DFT results

[r2SCAN] HgCd5O6 (C2/m), at 300 K: lattice thermal conductivity = 4.0 W/(m K), isotopically pure lattice thermal conductivity = 4.1 W/(m K), lattice thermal conductivity in 100 nm grains = 2.9 W/(m K), lattice thermal diffusivity = 1.4 mm²/s, isochoric heat capacity = 2.81 MJ/(m³ K), heat capacity weighted anharmonic linewidth percent of frequency = 7.7
[SOGGA] In2CuSbSe2 (No. 119): volume = 27.1 Å³/atom
[r2SCAN] ScCu3Se3 (No. 148): density = 6.07 g/cm³, energy above competing phases = 24 meV/atom, cohesive energy = 4.11 eV/atom [experimental value: ScCu3Se3 (trigonal, P-3): density 6.5 g/cm³ (X-ray)]
[HSE06] ZnAuLaAs2(11-20) surface (No. 156), d_slab = 6.5 Å: surface electron affinity = 3.41 eV
[r2SCAN] Ba4Pd3NbO12 (R-3m): field gradient Vzz (Nb) = 1.72 ×10²¹ V/m², field gradient's asymmetry (Nb) = 0.00, quadrupole coupling size (Nb) = 13.3 MHz, highest NQR line (Nb) = 2.22 MHz
[HSE06] Ga6Te5Se, freestanding sheet (remark: doubtful): ionization potential = 5.52 eV
[r2SCAN] GaZnPt2Ba (No. 119): width of hyperbolic range = 0.00 eV, mean interband ε2 from 800 to 2500 nm = 27
[r2SCAN] Ga4Zn3AgY2 (No. 115): mean Bader basin volume (Y) = 16.8 Å³, mean Bader basin volume (Ag) = 20.9 Å³, mean Bader basin volume (Zn) = 17.2 Å³, mean Bader basin volume (Ga) = 19.3 Å³
[r2SCAN] Cr5Ge3C (P63/mcm): field gradient Vzz (Ge) = 9.28 ×10²¹ V/m², field gradient's asymmetry (Ge) = 0.86, quadrupole coupling size (Ge) = 44.0 MHz, highest NQR line (Ge) = 6.87 MHz, field gradient Vzz (C) = -0.46 ×10²¹ V/m², field gradient's asymmetry (C) = 0.00
[r2SCAN] CoW3B3(130) surface (No. 63), outermost layer 2 B, subsurface W2B: outer atoms move out from slab middle (B) = -0.04 Å
[r2SCAN] Ag2LaNaCl6 (No. 146), P = 6 GPa: electron effective mass = 0.59 m_e
[r2SCAN with spin–orbit coupling] BiGaNi2Zr2 (No. 122) (remark: The undoped crystal's own electrons and holes change the coefficient by 10 μV/K or more up to 10¹⁹ per cm³ at 600 K and up to 10²⁰ at 900 K, and the second set's often at heavier doping and lower temperature too. Those values, of which some even have their sign reversed, hang on the gap, and on giving electrons and holes the same relaxation time. HSE06 gives these bands a gap of 0.60 eV): undoped Seebeck coefficient with scattering by density of states (300 K) = -819 μV/K, undoped Seebeck coefficient with scattering by density of states (600 K) = -432 μV/K, undoped Seebeck coefficient with scattering by density of states (900 K) = -331 μV/K